- Y2Zn2TaN5 (Cm): DFT (r2SCAN) theoretical density 6.91 g/cc, E_hull (compound itself excluded from the hull) 51 meV atom⁻¹, cohesive energy per atom 5.46 eV per atom
- PdSiS (Pca21, #29): hybrid DFT (HSE06) theoretical density 5.718 g/cc, ⟨d_NN⟩ 2.243 Å, cell parameter a 5.765 Å, lattice constant b 5.889 Å, c 5.699 Å, Pd-site bond length averaged over the 6 nearest neighbours 2.433 Å
- Be2TaN3 (Cc, #9): DFT (r2SCAN) theoretical density 6.91 g/cc, E_hull (compound itself excluded from the hull) 30 meV atom⁻¹, cohesive energy per atom 6.18 eV per atom
- amorphous Fe0.74B0.21Ta0.05: DFT (r2SCAN) (remark: a learned potential made the glass) density (d) 8.122 g/cc, formation energy E_f 0.013 eV per atom
- amorphous Si0.84Sr0.16Ox: r2SCAN+rVV10 (remark: a learned potential made the glass) density (d) 2.681 g/cc, E 61.073 GPa, mean cationic coordination number ⟨CN⟩ 4.340, mean bond distance 1.846 Å, formation energy E_f -3.035 eV per atom
- amorphous Ge0.35Te0.33Sb0.32: r2SCAN+rVV10 (remark: a learned potential made the glass) density (d) 5.733 g/cc, E 31.761 GPa, mean coordination number (MCN) 3.123, mean bond distance 2.733 Å, formation energy E_f 0.092 eV per atom
- Na2Mg3Te4 (Pm, #6): DFT (r2SCAN) theoretical density 3.71 g/cc, E_hull (compound itself excluded from the hull) 44 meV atom⁻¹, cohesive energy per atom 2.87 eV per atom
- Re4Ge3 (I-43d): DFT (r2SCAN) theoretical density 15.03 g/cc, cohesive energy per atom 5.41 eV per atom, electronic density of states at the Fermi level N(E_F) 0.735 per eV per atom
- amorphous Co0.73B0.2Zr0.07: DFT (r2SCAN) (remark: a learned potential made the glass) density (d) 8.167 g/cc, formation energy E_f -0.040 eV per atom
- amorphous aluminum silicon boron oxynitride (Al0.63Si0.32B0.05O0.955N0.47): r2SCAN+rVV10 (remark: a learned potential made the glass) mass per unit volume 2.97 g/cc
- Ta2V (Cmmm): r2SCAN+rVV10 theoretical density 13.77 g/cc, cohesive energy per atom 7.22 eV per atom, electronic density of states at the Fermi level N(E_F) 0.767 per eV per atom
- TlAsS2 (Cc): DFT (r2SCAN) theoretical density 4.95 g/cc, cohesive energy per atom 3.01 eV per atom [experiment: TlAsS2 (lorandite, P21/c): density 5.53 g/cm³ (specific gravity of mineral)]